Simulation summary

Task: estimate the r2SCAN+U result for BaLuCuFeO₅ [P4mm, No. 99] (remark: has imaginary modes).
Answer: most imaginary phonon frequency -63 cm-1, highest phonon frequency 674 cm-1 and highest longitudinal phonon frequency at gamma 659 cm-1

Task: estimate the DFT-PBEsol result for Mg₄Mn₄Sn₃Ge [I4mm, No. 107].
Answer: volume 18.0 Å³/atom

Q: What does DFT-PBEsol give for Ti3SeS [Cmcm]?
A: The formation energy is -1.10 eV/atom.

Task: estimate the r2SCAN + SOC result for electron carriers in TmIr₃B₂ [P6/mmm, No. 191] (remark: The undoped crystal's own electrons and holes change the coefficient by 10 μV/K or more up to 10²¹ per cm³ at 300 K, up to 10²¹ at 600 K and up to 10²¹ at 900 K, and the second set's often at heavier doping and lower temperature too. Those values hang on the overlap, and on giving electrons and holes the same relaxation time. r2SCAN can close a real gap. In the DFT code and without spin-orbit coupling, HSE06 gives these bands no gap).
Answer: highest power factor over relaxation time (300 K) 6.5 ×10¹⁰ W/(m K² s), highest power factor over relaxation time (600 K) 18 ×10¹⁰ W/(m K² s) and highest power factor over relaxation time (900 K) 30 ×10¹⁰ W/(m K² s)

Task: estimate the r2SCAN+rVV10 result for the (211) surface plane of CdIn₂SnP₄ [I4̄, No. 82].
Answer: surface energy 0.87 J/m2

Task: estimate the r2SCAN0 result for Sr₂Ga₂Al₂TeS₇ [Cm, No. 8].
Answer: calculated smallest direct gap 4.715 eV

Task: estimate the r2SCAN+D3(BJ)-ATM result for the neutral O self-interstitial in SrCuO₆I [P312, No. 149] (supercell of 27 atoms).
Answer: net spin moment of the cell 6 μB and largest spin moment on one atom 1.021 μB

Task: estimate the PET-OMAD-S (machine-learned potential) result for Ru₅Ge₂Si₃ [P4/mmm, No. 123].
Answer: volume 12.8 Å³/atom